Simulation summary

Li1 O3 Ta1 [Cmmm]
functional: HSE
cell volume (20 atoms): 255.9 Å³

hafnon (HfSiO4)
functional: MACE-MPA-0 (machine-learned potential)
unit cell volume (24 atoms): 264.1 Å³

C1 Ce2 Cl1 N3 [Cmmm]
functional: r²SCAN
unit cell volume (28 atoms): 490.3 Å³
volume per atom: 17.51 Å³

As1 Nb1 P1 Ta1 [Imm2]
functional: PET-MAD-S 1.6 (machine-learned potential)
volume of the unit cell: 133.5 Å³
number of atoms in the cell: 8